Computed values

Formula	Space group	Case	Theory	Remark	Result
C7H5AlCl2O2	P-1	-	r2SCAN+rVV10 shifted to the HSE06 gap	-	refractive index at 589 nm (at 20° from a) 1.56; refractive index at 589 nm (at 19° from b) 1.82; refractive index at 589 nm (at 29° from c) 1.91
VMn2Si	P4/mmm	-	r2SCAN	doubtful	magnetic moment 0.77 μB/atom
orthorhombic NbTlB2O6	Pna21, no. 33	-	r2SCAN	-	bulk modulus 38 GPa
cubic AgRa2IO6	Fm-3m, no. 225	-	r2SCAN	-	electrons per atom (filled shells, Ag 4d) 9.9; band centre from the valence band top (filled shells, Ag 4d) -1.81 eV; electrons per atom (filled shells, I 5p) 1.4; band centre from the valence band top (filled shells, I 5p) -6.53 eV; electrons per atom (filled shells, O 2p) 5.1; band centre from the valence band top (filled shells, O 2p) -2.65 eV
tetragonal InSc2YN	P4/mmm, no. 123	+3% biaxial strain in the (100) plane	PBEsol	-	density of states within about 0.2 eV of the Fermi level 0.509 states/eV per atom; energy relative to the unstrained cell 21.87 meV/atom; mean in-plane stress, positive in tension 5.952 GPa
hexagonal Sc2Ca3S5	P63/mmc, no. 194	-	r2SCAN+rVV10	-	density 2.99 g/cm³; energy above competing phases 55 meV/atom; cohesive energy 5.34 eV/atom; states at Fermi level 0.19 per eV per atom
antiperovskite InMn3N	Pm-3m, no. 221	-	r2SCAN	-	states at the Fermi level per eV per atom of its element (Mn 3d) 0.63; states at the Fermi level per eV per atom of its element (In 5s) 0.047; states at the Fermi level per eV per atom of its element (In 5p) 0.39; states at the Fermi level per eV per atom of its element (N 2p) 0.091
orthorhombic PbCl2	-	-	PBEsol	without LO-TO splitting	highest zone-center phonon 220 cm-1